| formula | symmetry | theory | calculated E_g (with SOC) [eV] |
|---|---|---|---|
| Ta₅W₄Fe | P4/mmm | r2SCAN | 0.00 |
| Zr₁₂IrIn₃ | P4/mmm | r2SCAN | 0.00 |
| ZrPtZn₁₁ | C2/m | r2SCAN | 0.00 |
| MgHfIn | P6₃/mmc | r2SCAN | 0.00 |